Calculated properties

When LiSrHg2F8 [P-1, #2] is calculated with r2SCAN, the D(EF) is 0.45 per eV per atom.
We ran PBEsol on MgMn3STe3 [Amm2, #38] (remark: not the ground state) and found that its calculated bandgap energy is 0.00 eV.
When CsSmP4O12 [P2_1/c, #14] is calculated with HSE06 (remark: 4f levels left out), the calculated bandgap energy is 7.59 eV.
When Sr6Cr2RuO12 [C2/m, #12] is calculated with r2SCAN, the net magnetization is 0.084 T and the spin polarization at EF is 100 %.
When Ti3S4 [C2/m, #12] is calculated with r2SCAN, the ΔHf is -1.63 eV per atom.
We ran r2SCAN with HSE06 band edges on interstitial C in Sc4C3 [I-43d, #220] (under the most favorable growth conditions for the defect) (remark: further charges may be stable) and found that its E_form (EF at midgap) is 0.88 eV.
We ran r2SCAN+U on Ba2VF8 [C2/m] and found that its effective density of states at the valence band edge at room temperature is 5e+20 cm^-3, its energy separation to the next valence band of the same spin is 2.07 eV and its depth of the opposite-spin valence-band top below the VBM is 2.16 eV.
We ran HSE06 on Ba2ScGeO6 [Fm-3m] and found that its calculated bandgap Eg for a single spin orientation is 6.42 eV.
We ran r2SCAN+rVV10 on the (101) surface of BeSnSb2 [I-42d, #122] (half a layer of Sb termination above Sn) and found that its Sb surface-atom displacement along the outward normal, referenced to the slab center is -0.26 Å.
When pyrite-type ZnSe2 is calculated with r2SCAN+SOC (remark: The undoped crystal's own electrons and holes change the coefficient by 10 μV/K or more up to 10¹⁸ per cm³ at 900 K, and the second set's often at heavier doping and lower temperature too. Those values hang on the gap, and on giving electrons and holes the same relaxation time. r2SCAN usually makes a gap too narrow. HSE06 gives these bands a gap of 1.64 eV), the undoped thermopower S at 600 K with relaxation time inversely proportional to the DOS is 361 uV/K and the undoped thermopower S at 900 K with relaxation time inversely proportional to the DOS is 333 uV/K.
When the (10-1) surface of KSb3S5 [P21/c] is calculated with r2SCAN+rVV10, the γ_surf is 0.27 J/m².
When C6H10Cl6N4Sn [P2_1/c, #14] is calculated with r2SCAN+rVV10 shifted to the HSE06 gap, the refractive index n in the crystallographic c direction at λ = 589 nm is 1.68, the refractive index at 589 nm normal to the bc plane is 1.83 and the index of refraction along b at a wavelength of 589 nm is 1.84.